Calculated properties

With the RPA on formation and cohesion (on r²SCAN's orbitals), we obtain for B2 NiBe a formation energy by the RPA of -0.43 eV per atom and a cohesive energy by the RPA of 4.15 eV per atom.
Calculations on Ca₂NI (space group R-3m) with the RPA on formation and cohesion (on r²SCAN's orbitals) yield a formation energy by the RPA of -1.32 eV per atom and a cohesive energy by the RPA of 3.59 eV per atom.
With the RPA on formation and cohesion (on r²SCAN's orbitals), we obtain for SmCuP₂ (space group I4/mmm) a formation energy by the RPA of -0.95 eV per atom.
Calculations on PbMgO₃ (space group R3c) with the RPA on formation and cohesion (on r²SCAN's orbitals) yield a formation energy by the RPA of -1.81 eV per atom and a cohesive energy by the RPA of 4.16 eV per atom.
Calculations on BiAl(BO₃)₂ (space group R-3) with the RPA on formation and cohesion (on r²SCAN's orbitals) yield a formation energy by the RPA of -2.52 eV per atom and a cohesive energy by the RPA of 5.69 eV per atom.